Compound & Space group & Method & Cell volume V (8 atoms) [Å³] \\
\hline
NbMo4PtAl2 & Pm & PET-OMAD-S (machine-learned potential) & 122.3 \\